Calculated properties

According to MGGAC, LaMn2SiN in Cmcm has a net moment of 0.00 μB/formula unit.

At the r²SCAN+U level, Cr5O12 in R-3 shows a total spin moment of 0.00 μB per formula unit.

At the HSE06 level, La2LuAlO6 in R-3 shows a total magnetic moment of 0.00 μB per formula unit.

At the r2SCAN level, LiCa2Ga3 in No. 8 shows a net moment per formula unit of 0.00 μB.

At the r2SCAN level, Tl2MgSiTe4 in No. 121 shows a magnetic moment per formula unit of 0.00 μB.

At the r²SCAN+rVV10 level, Rb2LiGaF6 in No. 225 shows a total spin moment of 0.00 μB/formula unit.

According to r²SCAN+rVV10, CsTl2BrF2 in No. 164 has a total spin moment of 0.00 μB per formula unit.

According to PBEsol, Sc2H3 in No. 115 has a magnetic moment of 0.00 μB/formula unit.

According to r²SCAN+U+rVV10, MnSiO3 clinopyroxene has a net magnetic moment of 0.00 μB/formula unit.

At the r2SCAN level, Rh2Pd3Pt2 in No. 12 shows a magnetic moment per formula unit of 4.64 μB.

At the r2SCAN level, hexagonal LiI shows a net magnetisation of 0.00 μB per formula unit.

According to r²SCAN+rVV10, Sm12Ni27Sb20 in No. 25 (remark: 4f moments left out) has a net magnetic moment of 0.00 μB per formula unit.